| compound | space group | theory | remark | result |
|---|---|---|---|---|
| Al3PdRu2 | P4/mmm, #123 | DFT-r2SCAN | - | energy above the ground-state hull 37 meV/atom; cohesive energy per atom 5.42 eV atom⁻¹; total density of states (TDOS) at EF 0.36 per eV per atom; unrenormalized Sommerfeld coefficient γ0 5.10 mJ/(mol K²); theoretical density 7.96 g cm⁻³ |
| Ca4SnBi2 | C2/m | r2SCAN+rVV10 | - | energy above the ground-state hull 117 meV/atom; cohesive energy per atom 3.35 eV atom⁻¹; total density of states (TDOS) at EF 0.002 per eV per atom; unrenormalized Sommerfeld coefficient γ0 0.028 mJ/(mol K²); theoretical density 5.04 g cm⁻³; formation energy E_f calculated with spin–orbit coupling (SOC) -0.840 eV atom⁻¹ |
| Ti3Ga | I4/mmm | DFT-r2SCAN | - | energy above the ground-state hull 5 meV/atom; total density of states (TDOS) at EF 0.68 per eV per atom; unrenormalized Sommerfeld coefficient γ0 6.44 mJ/(mol K²); theoretical density 5.41 g cm⁻³ |
| Ga2La6ON | Fm-3m, #225 | r2SCAN+rVV10 | - | energy above the ground-state hull 0.0 meV/atom; cohesive energy per atom 5.19 eV atom⁻¹; total density of states (TDOS) at EF 0.41 per eV per atom; unrenormalized Sommerfeld coefficient γ0 9.8 mJ/(mol K²); theoretical density 6.60 g cm⁻³ |
| HgPd2Cs | R-3m, #166 | DFT-r2SCAN | - | energy above the ground-state hull 0.0 meV/atom; cohesive energy per atom 2.55 eV atom⁻¹; total density of states (TDOS) at EF 0.28 per eV per atom; unrenormalized Sommerfeld coefficient γ0 2.68 mJ/(mol K²); theoretical density 7.58 g cm⁻³; formation energy E_f calculated with spin–orbit coupling (SOC) -0.232 eV atom⁻¹ |
| Pt4Mg | I4/m, #87 | DFT-r2SCAN | - | energy above the ground-state hull 84 meV/atom; cohesive energy per atom 5.32 eV atom⁻¹; total density of states (TDOS) at EF 0.94 per eV per atom; unrenormalized Sommerfeld coefficient γ0 11.10 mJ/(mol K²); theoretical density 17.42 g cm⁻³; formation energy E_f calculated with spin–orbit coupling (SOC) -0.415 eV atom⁻¹ |
| Cu2ThSrSi2 | P-3m1, #164 | DFT-r2SCAN | - | energy above the ground-state hull 0.0 meV/atom; cohesive energy per atom 4.72 eV atom⁻¹; total density of states (TDOS) at EF 0.29 per eV per atom; unrenormalized Sommerfeld coefficient γ0 4.14 mJ/(mol K²); theoretical density 6.50 g cm⁻³; formation energy E_f calculated with spin–orbit coupling (SOC) -0.579 eV atom⁻¹ |
| Sc2Pt4ZnSi3 | P-4m2 | DFT-r2SCAN | - | energy above the ground-state hull 90 meV/atom; cohesive energy per atom 5.60 eV atom⁻¹; total density of states (TDOS) at EF 0.58 per eV per atom; unrenormalized Sommerfeld coefficient γ0 13.6 mJ/(mol K²); theoretical density 10.34 g cm⁻³; formation energy E_f calculated with spin–orbit coupling (SOC) -0.966 eV atom⁻¹ |
| Sr2PdSn8 | P4/mmm | DFT-r2SCAN | - | energy above the ground-state hull 105 meV/atom; cohesive energy per atom 3.40 eV atom⁻¹; total density of states (TDOS) at EF 0.36 per eV per atom; unrenormalized Sommerfeld coefficient γ0 9.2 mJ/(mol K²); theoretical density 6.91 g cm⁻³; formation energy E_f calculated with spin–orbit coupling (SOC) -0.327 eV atom⁻¹ |
| LiCa2Si3 | Pnnm | DFT-r2SCAN | - | energy above the ground-state hull 0.0 meV/atom; cohesive energy per atom 3.81 eV atom⁻¹; total density of states (TDOS) at EF 0.17 per eV per atom; unrenormalized Sommerfeld coefficient γ0 2.46 mJ/(mol K²); theoretical density 2.21 g cm⁻³ |
| Pd3PtCu2 | Cmmm | DFT-r2SCAN | - | energy above the ground-state hull 30 meV/atom; cohesive energy per atom 4.37 eV atom⁻¹; total density of states (TDOS) at EF 1.02 per eV per atom; unrenormalized Sommerfeld coefficient γ0 14.46 mJ/(mol K²); theoretical density 12.73 g cm⁻³; formation energy E_f calculated with spin–orbit coupling (SOC) -0.080 eV atom⁻¹ |
| Ir5NiMg2B2 | P4/mbm, #127 | DFT-r2SCAN | - | energy above the ground-state hull 0.0 meV/atom; cohesive energy per atom 6.04 eV atom⁻¹; total density of states (TDOS) at EF 0.37 per eV per atom; unrenormalized Sommerfeld coefficient γ0 8.7 mJ/(mol K²); theoretical density 14.33 g cm⁻³; formation energy E_f calculated with spin–orbit coupling (SOC) -0.411 eV atom⁻¹ |
| Al8Mn4Ho | I4/mmm, #139 | DFT-r2SCAN | - | energy above the ground-state hull 0.0 meV/atom; total density of states (TDOS) at EF 0.29 per eV per atom; unrenormalized Sommerfeld coefficient γ0 9.0 mJ/(mol K²); theoretical density 4.99 g cm⁻³; non-4f contribution to the total magnetic moment 0.00 μB per formula unit |
| SrAg11Zn | C2/m | DFT-r2SCAN | - | energy above the ground-state hull 12 meV/atom; cohesive energy per atom 2.76 eV atom⁻¹; total density of states (TDOS) at EF 0.29 per eV per atom; unrenormalized Sommerfeld coefficient γ0 9.0 mJ/(mol K²); theoretical density 9.01 g cm⁻³ |
| Al2CuNb | P4/mmm, #123 | DFT-r2SCAN | - | energy above the ground-state hull 39 meV/atom; cohesive energy per atom 4.77 eV atom⁻¹; total density of states (TDOS) at EF 0.25 per eV per atom; unrenormalized Sommerfeld coefficient γ0 2.36 mJ/(mol K²); theoretical density 5.92 g cm⁻³ |
| Ga3FeV12 | Pmmm, #47 | DFT-r2SCAN | - | energy above the ground-state hull 30 meV/atom; cohesive energy per atom 4.53 eV atom⁻¹; total density of states (TDOS) at EF 1.07 per eV per atom; unrenormalized Sommerfeld coefficient γ0 40.2 mJ/(mol K²); theoretical density 6.90 g cm⁻³ |
| Remeika phase Sn13Ir4Nd3 | Pm-3n, #223 | DFT-r2SCAN | 4f levels left out | energy above the ground-state hull 0.0 meV/atom; total density of states (TDOS) at EF 0.34 per eV per atom; unrenormalized Sommerfeld coefficient γ0 16.2 mJ/(mol K²); theoretical density 9.80 g cm⁻³; formation energy E_f calculated with spin–orbit coupling (SOC) -0.520 eV atom⁻¹ |
| Ca2Ag4Zn3Ga | P-4m2 | DFT-r2SCAN | - | energy above the ground-state hull 75 meV/atom; cohesive energy per atom 2.50 eV atom⁻¹; total density of states (TDOS) at EF 0.47 per eV per atom; unrenormalized Sommerfeld coefficient γ0 11.0 mJ/(mol K²); theoretical density 6.36 g cm⁻³ |
| GaFe2Sc8 | C2/m, #12 | DFT-r2SCAN | - | energy above the ground-state hull 146 meV/atom; cohesive energy per atom 4.08 eV atom⁻¹; total density of states (TDOS) at EF 0.57 per eV per atom; unrenormalized Sommerfeld coefficient γ0 14.9 mJ/(mol K²); theoretical density 3.86 g cm⁻³ |
| NbCo5 | Cmmm | DFT-r2SCAN | - | energy above the ground-state hull 77 meV/atom; cohesive energy per atom 4.98 eV atom⁻¹; total density of states (TDOS) at EF 0.60 per eV per atom; unrenormalized Sommerfeld coefficient γ0 8.46 mJ/(mol K²); theoretical density 9.17 g cm⁻³ |
| SnVSc | P4/nmm, #129 | DFT-r2SCAN | - | energy above the ground-state hull 58 meV/atom; cohesive energy per atom 4.41 eV atom⁻¹; total density of states (TDOS) at EF 0.84 per eV per atom; unrenormalized Sommerfeld coefficient γ0 5.94 mJ/(mol K²); theoretical density 5.77 g cm⁻³; formation energy E_f calculated with spin–orbit coupling (SOC) -0.423 eV atom⁻¹ |
| IrPd5 | Cmmm | DFT-r2SCAN | - | energy above the ground-state hull 100 meV/atom; cohesive energy per atom 4.50 eV atom⁻¹; total density of states (TDOS) at EF 1.51 per eV per atom; unrenormalized Sommerfeld coefficient γ0 21.30 mJ/(mol K²); theoretical density 13.56 g cm⁻³; formation energy E_f calculated with spin–orbit coupling (SOC) 0.083 eV atom⁻¹ |
| Pd4AgAu3 | P2/m | DFT-r2SCAN | - | energy above the ground-state hull 28 meV/atom; cohesive energy per atom 3.77 eV atom⁻¹; total density of states (TDOS) at EF 0.53 per eV per atom; unrenormalized Sommerfeld coefficient γ0 9.92 mJ/(mol K²); theoretical density 14.46 g cm⁻³; formation energy E_f calculated with spin–orbit coupling (SOC) -0.085 eV atom⁻¹ |
| SnRhRuZr | F-43m, #216 | DFT-r2SCAN | - | energy above the ground-state hull 62 meV/atom; cohesive energy per atom 5.86 eV atom⁻¹; total density of states (TDOS) at EF 0.38 per eV per atom; unrenormalized Sommerfeld coefficient γ0 3.56 mJ/(mol K²); theoretical density 10.14 g cm⁻³; formation energy E_f calculated with spin–orbit coupling (SOC) -0.683 eV atom⁻¹ |